AlGaLi2O4 (Pmn2_1) was studied in DFT-r2SCAN, where its hull distance equals 18 meV atom⁻¹, its cohesive energy per atom equals 5.19 eV atom⁻¹ and its ρ_calc equals 3.53 g/cm^3.

F5MgNi (P2_1/c) was studied in r2SCAN+U, where its hull distance equals 44 meV atom⁻¹ and its ρ_calc equals 3.76 g/cm^3.

Within r2SCAN+U+rVV10, InCrF3 (C2/m) is found to have a hull distance of 174 meV atom⁻¹ and a ρ_calc of 4.85 g/cm^3.

Within DFT-r2SCAN, O4Sn3 (P4_2/mbc) is found to have a hull distance of 38 meV atom⁻¹, a cohesive energy per atom of 4.59 eV atom⁻¹, a ρ_calc of 5.95 g/cm^3 and an E_form (SOC) of -1.554 eV atom⁻¹.

Within DFT-r2SCAN, Ag2F8HfRb (C2/m) is found to have a hull distance of 92 meV atom⁻¹, a cohesive energy per atom of 4.34 eV atom⁻¹, a ρ_calc of 4.75 g/cm^3 and an E_form (SOC) of -2.686 eV atom⁻¹.

ClCuDyO6Te2 (P2_1/c) was studied in r2SCAN+U (remark: 4f levels left out), where its hull distance equals 0.0 meV atom⁻¹, its ρ_calc equals 5.59 g/cm^3 and its μ_net without 4f moments equals 0.00 μB per formula unit.

Within r2SCAN+rVV10, Se9Ta2 (P-1) is found to have a hull distance of 31 meV atom⁻¹, a cohesive energy per atom of 4.25 eV atom⁻¹, a ρ_calc of 6.27 g/cm^3 and an E_form (SOC) of -0.519 eV atom⁻¹.

Within DFT-r2SCAN, Na2PdS2 (Immm) is found to have a hull distance of 14 meV atom⁻¹, a cohesive energy per atom of 3.41 eV atom⁻¹ and a ρ_calc of 3.65 g/cm^3.

Cu2EuF8K (I422) was studied in r2SCAN+U, where its hull distance equals 18 meV atom⁻¹ and its ρ_calc equals 4.68 g/cm^3.

Within r2SCAN+U, CrTcF6 (C2/m) is found to have a hull distance of 54 meV atom⁻¹ and a ρ_calc of 4.15 g/cm^3.

Sr2FeWO6 (P-1) was studied in r2SCAN+U, where its hull distance equals 0.0 meV atom⁻¹ and its ρ_calc equals 6.70 g/cm^3.

Within DFT-r2SCAN, tetragonal double perovskite Ba2HoO6Ta (remark: 4f levels left out) is found to have a hull distance of 0.0 meV atom⁻¹, a ρ_calc of 7.94 g/cm^3 and an E_form (SOC) of -3.486 eV atom⁻¹.

KTlOs2O8 (C2/m) was studied in DFT-r2SCAN, where its hull distance equals 80 meV atom⁻¹, its cohesive energy per atom equals 4.64 eV atom⁻¹, its ρ_calc equals 4.67 g/cm^3 and its E_form (SOC) equals -1.132 eV atom⁻¹.

Within r2SCAN+U, Co3Li4NiO16P4 (Pm) is found to have a hull distance of 0.0 meV atom⁻¹ and a ρ_calc of 3.79 g/cm^3.

Within DFT-r2SCAN, perovskite CuF3K (I4/mcm) is found to have a hull distance of 0.0 meV atom⁻¹, a cohesive energy per atom of 3.87 eV atom⁻¹ and a ρ_calc of 4.00 g/cm^3.

CmBS3 (Pna2_1) was studied in DFT-r2SCAN, where its hull distance equals 0.0 meV atom⁻¹, its cohesive energy per atom equals 5.15 eV atom⁻¹, its ρ_calc equals 5.89 g/cm^3, its total magnetic moment equals 0.00 μB per formula unit and its E_form (SOC) equals -1.368 eV atom⁻¹.

KOPaS2 (P4/mmm) was studied in DFT-r2SCAN, where its hull distance equals 0.0 meV atom⁻¹, its cohesive energy per atom equals 5.58 eV atom⁻¹, its ρ_calc equals 4.84 g/cm^3 and its E_form (SOC) equals -2.398 eV atom⁻¹.

Within r2SCAN+U, CoGa(BO3)2 (R-3) is found to have a hull distance of 29 meV atom⁻¹ and a ρ_calc of 4.98 g/cm^3.

Within r2SCAN+U+rVV10, Ca3I8V (R-3m) is found to have a hull distance of 18 meV atom⁻¹, a ρ_calc of 4.26 g/cm^3 and an E_form (SOC) of -1.543 eV atom⁻¹.

Within r2SCAN+U, NiO6P2 (C2/c) is found to have a hull distance of 0.0 meV atom⁻¹ and a ρ_calc of 3.46 g/cm^3.

KRhTe2 (R-3m) was studied in r2SCAN+rVV10, where its hull distance equals 21 meV atom⁻¹, its cohesive energy per atom equals 3.66 eV atom⁻¹, its ρ_calc equals 5.97 g/cm^3 and its E_form (SOC) equals -0.717 eV atom⁻¹.

BrCl3PdTl2 (Amm2) was studied in r2SCAN+rVV10, where its hull distance equals 12 meV atom⁻¹, its cohesive energy per atom equals 3.02 eV atom⁻¹, its ρ_calc equals 5.47 g/cm^3 and its E_form (SOC) equals -0.889 eV atom⁻¹.

Within r2SCAN+rVV10, Cl4Y (C2/m) is found to have a hull distance of 57 meV atom⁻¹, a cohesive energy per atom of 4.07 eV atom⁻¹ and a ρ_calc of 2.26 g/cm^3.

Within r2SCAN+rVV10, AgAuBaSiTe4 (C2) is found to have a hull distance of 33 meV atom⁻¹, a cohesive energy per atom of 3.60 eV atom⁻¹, a ρ_calc of 6.37 g/cm^3 and an E_form (SOC) of -0.584 eV atom⁻¹.